{"formula": "RhTa2W", "sg": "P4/mmm", "xc": "DFT (r2SCAN)", "D(EF) with spin-orbit interaction [per eV per atom]": 0.62, "cohesion energy calculated with SO coupling [eV per atom]": 7.27}